| crystal | space group | theory | result |
|---|---|---|---|
| Sr8Hg7BeS16 | P-1 | r²SCAN | unit cell volume (32 atoms) 979.5 Å³ |
| Cu3Ag3O2 | P1 | optB88-vdW | volume of the unit cell 107.5 Å³; number of atoms in the cell 8; volume per atom 13.44 Å³ |
| hashemite (barium chromate) | - | r²SCAN | unit cell volume (24 atoms) 369.6 Å³ |
| K3MoI6 | Fm-3m | r²SCAN | unit cell volume (Z = 4) 1813 Å³ |